- CeRb2CsF6 (P2_1/c): r2SCAN+U local magnetic moment on Ce 0.93 μ_B
- C22H34MnN6O12 (P-1): r2SCAN+rVV10 local magnetic moment on Mn 4.24 μ_B
- HfMnCo2 (Fm-3m): r²SCAN local magnetic moment on Hf -0.32 μ_B, local magnetic moment on Mn 3.49 μ_B, local magnetic moment on Co 1.28 μ_B
- AlNbMn2 (P4/mmm): r²SCAN local magnetic moment on Mn 3.03 μ_B, local magnetic moment on Nb -1.07 μ_B, local magnetic moment on Al -0.12 μ_B